First-principles data

LaOBr (001) covered by BaMoO3 (100) by r²SCAN+rVV10 -> shortest film–substrate distance 2.72 Å, interface dipole Δ 0.373 eV
V7Fe (I4/mmm) by r2SCAN -> slope of ln(magnetic moment) vs. ln(volume) 11.1, bulk modulus under hydrostatic loading 156 GPa